Calculated properties

Task: estimate the r²SCAN result for WTi3N4 (space group Pm-3m).
Answer: unit-cell volume 76.96 Å³ and number of atoms in the cell 8

Task: estimate the PBEsol result for RhBaSiO6 (space group P312) (remark: doubtful).
Answer: unit-cell volume (9 atoms) 121.8 Å³

Q: What does rev-vdW-DF2 give for Ag2MoI4O14 (space group C2/c)?
A: The unit-cell volume (Z = 4) is 1215 Å³.

Q: What does HSE06 give for TaNb2B3O12 (space group I41/amd)?
A: The unit-cell volume is 632.2 Å³ and the number of atoms in the cell is 72.

Q: What does r²SCAN give for Al6CrZr (space group P4/mmm)?
A: The unit-cell volume is 128.6 Å³ and the number of atoms in the cell is 8.

Task: estimate the r²SCAN result for InBaLiO3 (space group P21/m).
Answer: unit-cell volume (12 atoms) 170.4 Å³

Q: What does optB86b-vdW give for L21 SnCuRh2?
A: The unit-cell volume is 234.9 Å³ and the number of formula units Z is 4.

Task: estimate the PET-OMat-S (machine-learned potential) result for In3Ni2 (space group P-3m1).
Answer: unit-cell volume (Z = 1) 90.91 Å³ and volume per atom 18.18 Å³